| compound | symmetry | method | result |
|---|---|---|---|
| monoclinic Ge1 La1 Ru1 Si1 | #11 | DFT (r2SCAN) | shear modulus μ 59.1 GPa; Young's modulus (Y) 152 GPa; Poisson ratio 0.29; density ρ 7.18 g cm⁻³; incompressibility K 118 GPa; universal anisotropy index A^U 0.66 |
| hexagonal Mn3Ge | #194 | DFT (r2SCAN) | shear modulus μ 61 GPa |
| tetragonal Nb2 Si2 Zr1 | #127 | DFT (r2SCAN) | shear modulus μ 122 GPa; Young's modulus (Y) 298 GPa; Poisson ratio 0.22; density ρ 6.64 g cm⁻³; incompressibility K 180 GPa; universal anisotropy index A^U 0.05 |
| hexagonal Ce2 Fe12 P7 | #174 | DFT (r2SCAN) | shear modulus μ 113 GPa; Young's modulus (Y) 269 GPa; Poisson ratio 0.19; density ρ 7.40 g cm⁻³; incompressibility K 142 GPa; universal anisotropy index A^U 0.05 |
| rhombohedral Ni1 Sr1 Zn2 | #166 | DFT (r2SCAN) | shear modulus μ 24.2 GPa; Young's modulus (Y) 63.9 GPa; Poisson ratio 0.32; density ρ 5.55 g cm⁻³; incompressibility K 57.2 GPa; universal anisotropy index A^U 2.9 |
| hexagonal Al13 Pt9 Sr4 | #187 | DFT (r2SCAN) | shear modulus μ 42.4 GPa; Young's modulus (Y) 113 GPa; Poisson ratio 0.33; density ρ 8.39 g cm⁻³; incompressibility K 113 GPa; universal anisotropy index A^U 0.03 |
| monoclinic S1 Se1 Sn2 | #11 | r²SCAN+rVV10 | shear modulus μ 20.5 GPa; Young's modulus (Y) 50.6 GPa; Poisson ratio 0.23; density ρ 5.59 g cm⁻³; incompressibility K 29.8 GPa; universal anisotropy index A^U 1.6 |
| monoclinic Cu2 Ga2 S3 Te1 | #5 | r²SCAN+rVV10 | shear modulus μ 35 GPa; Young's modulus (Y) 92 GPa |
| tetragonal Ho1 Mn2 Si2 | #139 | DFT (r2SCAN) | shear modulus μ 90.0 GPa; Young's modulus (Y) 220 GPa; Poisson ratio 0.22; density ρ 7.05 g cm⁻³; incompressibility K 132 GPa; universal anisotropy index A^U 0.47 |
| GaCrSe3 | Pnma | DFT (r2SCAN) | shear modulus μ 21.1 GPa; Young's modulus (Y) 52.8 GPa; Poisson ratio 0.25; density ρ 4.94 g cm⁻³; incompressibility K 34.7 GPa; universal anisotropy index A^U 1.2 |
| orthorhombic Na1 O3 Ru1 | #63 | DFT (r2SCAN) | shear modulus μ 55 GPa; Young's modulus (Y) 139 GPa |
| tetragonal Ba1 Ca3 Mg4 | #123 | DFT (r2SCAN) | shear modulus μ 12.8 GPa; Young's modulus (Y) 32.2 GPa; Poisson ratio 0.26; density ρ 2.17 g cm⁻³; incompressibility K 22.6 GPa; universal anisotropy index A^U 2.9 |
| PdIr2F9 | P321 | DFT (r2SCAN) | shear modulus μ 23.5 GPa; Young's modulus (Y) 58.1 GPa; Poisson ratio 0.24; density ρ 6.73 g cm⁻³; incompressibility K 31.3 GPa; universal anisotropy index A^U 5.3 |
| orthorhombic Ba4 In1 Nb1 O8 | #65 | DFT (r2SCAN) | shear modulus μ 52.6 GPa; Young's modulus (Y) 136 GPa; Poisson ratio 0.29; density ρ 6.34 g cm⁻³; incompressibility K 110 GPa; universal anisotropy index A^U 0.13 |
| Ba8Zn9Al2Si35 | R3 | DFT (r2SCAN) | shear modulus μ 34 GPa; Young's modulus (Y) 89 GPa |
| rhombohedral H6 Na4 Ru1 | #167 | DFT (r2SCAN) | shear modulus μ 18.7 GPa; Young's modulus (Y) 44.7 GPa; Poisson ratio 0.19; density ρ 2.49 g cm⁻³; incompressibility K 24.2 GPa; universal anisotropy index A^U 1.3 |
| monoclinic lithium ruthenate | #12 | DFT (r2SCAN) | shear modulus μ 76 GPa; Young's modulus (Y) 188 GPa |
| MgCdTeS | P3m1 | r²SCAN+rVV10 | shear modulus μ 16 GPa; Young's modulus (Y) 42 GPa |
| rhombohedral Cd1 Hg1 Te2 | #160 | r²SCAN+rVV10 | shear modulus μ 13 GPa; Young's modulus (Y) 36 GPa |
| orthorhombic Al2 O5 Sr2 | #46 | DFT (r2SCAN) | shear modulus μ 64 GPa; Young's modulus (Y) 166 GPa |
| monoclinic Hf4 In5 Zn2 | #10 | DFT (r2SCAN) | shear modulus μ 60.4 GPa; Young's modulus (Y) 152 GPa; Poisson ratio 0.25; density ρ 10.5 g cm⁻³; incompressibility K 103 GPa; universal anisotropy index A^U 0.21 |
| tetragonal Hf1 O4 Sr2 | #138 | DFT (r2SCAN) | shear modulus μ 63.9 GPa; Young's modulus (Y) 165 GPa; Poisson ratio 0.29; density ρ 6.51 g cm⁻³; incompressibility K 129 GPa; universal anisotropy index A^U 0.34 |
| hexagonal Al1 C1 O1 Sc1 | #186 | DFT (r2SCAN) | shear modulus μ 128 GPa; Young's modulus (Y) 312 GPa; Poisson ratio 0.22; density ρ 3.58 g cm⁻³; incompressibility K 185 GPa; universal anisotropy index A^U 0.04 |
| tetragonal Mn4 Nb3 Ta1 | #123 | DFT (r2SCAN) | shear modulus μ 112 GPa; Young's modulus (Y) 290 GPa; Poisson ratio 0.30; density ρ 9.95 g cm⁻³; incompressibility K 238 GPa; universal anisotropy index A^U 0.67 |